First-principles data

Meep, on r2SCAN+U predicts that CaNi2PdO6 [Cmmm] has a wire-grid extinction ratio at 365 nm of 18.5 dB and a wire-grid transmittance at 365 nm of 66 %.
r2SCAN+D3(BJ) predicts that Ac2SeSBr2 [#115] (+1.5% (001) biaxial strain) has a lowest optical phonon at the zone centre (negative if imaginary) of 55.06 cm⁻¹, a mean electronic relative permittivity of 4.590, a long-wavelength refractive index (mean over directions) of 2.143 and a birefringence (extraordinary less ordinary index) of -0.110.
r2SCAN+rVV10 predicts that a-SiO2–K2O–MgO (71.8 mol% SiO2, 17.6 mol% K2O, 10.6 mol% MgO) (remark: a learned potential made the glass; the cells have voids) has a mean Born charge (K) of 1.17 e, a mean Born charge (Mg) of 1.90 e, a mean Born charge (O) of -1.60 e and a mean Born charge (Si) of 2.98 e.
PBEsol + spin-orbit coupling gives HfTi3N4 [Cmmm] a highest phonon energy of 78 meV.
DFT (r2SCAN) gives PtCu2Al6 [#71] an electrons per atom (filled shells, Pt 5d) of 9.1, a band centre from the Fermi level (filled shells, Pt 5d) of -4.54 eV, an electrons per atom (filled shells, Cu 3d) of 9.7, a band centre from the Fermi level (filled shells, Cu 3d) of -4.14 eV, an electrons per atom (filled shells, Al 3p) of 2.2 and a band centre from the Fermi level (filled shells, Al 3p) of -3.59 eV.
DFT (r2SCAN) predicts that Pd8In2Se [P4/mmm] has a mean interband ε2 from 800 to 2500 nm of 55.
Boltzmann equation in r2SCAN, with Hg's mass set to 65.4 gives Tl4HgZn5Te8 [C2] (temperature: 300, mass of: Hg, mass: 65.4) a mean lattice thermal conductivity at 300 K by the Boltzmann equation in r2SCAN, with one element's mass changed of 0.41 W/(m K), a lattice thermal conductivity in its best direction at 300 K by the Boltzmann equation in r2SCAN, with one element's mass changed of 0.48 W/(m K), a lattice thermal conductivity in its worst direction at 300 K by the Boltzmann equation in r2SCAN, with one element's mass changed of 0.37 W/(m K), a ratio of the best direction's lattice thermal conductivity to the worst's at 300 K by the Boltzmann equation in r2SCAN, with one element's mass changed of 1.29, a mean lattice thermal conductivity with one isotope of each element at 300 K by the Boltzmann equation in r2SCAN, with one element's mass changed of 0.41 W/(m K) and a mean width of the phonons, as a share of their frequency, at 300 K by the Boltzmann equation in r2SCAN, with one element's mass changed of 6.71 %.
hybrid DFT (HSE06) gives an Al-site vacancy (VAl) in Cu2AlBS4 [#82] a transition level above valence band (0/-1) of 0.77 eV, a transition level below conduction band (0/-1) of 2.23 eV, a transition level above valence band (-1/-2) of 1.00 eV, a transition level below conduction band (-1/-2) of 2.00 eV, a transition level above valence band (-2/-3) of 1.67 eV and a transition level below conduction band (-2/-3) of 1.33 eV.
r2SCAN+rVV10 predicts that a-SiO2–CaO (53 mol% SiO2, 47 mol% CaO) (remark: a learned potential made the glass; this method failed its lab check; its conductivities tend to be low) has a Allen-Feldman thermal conductivity (100 K) of 0.461 W/(m K), a Allen-Feldman thermal conductivity (150 K) of 0.612 W/(m K), a Allen-Feldman thermal conductivity (200 K) of 0.707 W/(m K), a Allen-Feldman thermal conductivity (250 K) of 0.770 W/(m K), a Allen-Feldman thermal conductivity (400 K) of 0.876 W/(m K) and a Allen-Feldman thermal conductivity (500 K) of 0.912 W/(m K).
DFT (r2SCAN) gives Cs2SbF5 [#63] an electron mass (along a) of 1.1 m_e, an electron mass (along c) of 1.2 m_e and an electron mass (along b) of 2.5 m_e.
DFT (r2SCAN) gives electron self-trapping in ReO3-type UO3 (remark: The perfect crystal gains by a distortion that a defect or a carrier set off in another calculation, so it is probably unstable at 0 K, and these numbers are for the undistorted form) a trapping energy of 0.55 eV, a level below conduction band of 1.11 eV, a distortion energy of 0.56 eV and a hopping barrier of 0.20 eV.
DFT-PBEsol gives ScCo2Ga [#63] (remark: without LO-TO splitting) a highest zone-center phonon of 317 cm⁻¹.